Calculated properties

| Crystal | Space group | Method | Remark | Result |
|---|---|---|---|---|
| Cu2Ti3V(PO4)6 | P1 | hybrid DFT (HSE06) | - | calculated energy gap 0.11 eV |
| AgS2Y | P-42_1m | DFT (r2SCAN) | - | conduction-band effective mass 0.48 m_0 |
| HfNiSi | Pnma | DFT (r2SCAN) | - | modulus of the nickel nuclear quadrupole coupling e²Qq/h 8.22 MHz; frequency of the uppermost Ni NQR line 4.67 MHz; EFG V_zz (Si) 2.53 ×10²¹ V/m²; EFG asymmetry parameter η at the Si site 0.02 |
| NbNi2 | P6/mmm | hybrid DFT (HSE06) | doubtful: it includes the strain energy of another functional's geometry | E_f -0.05 eV per atom |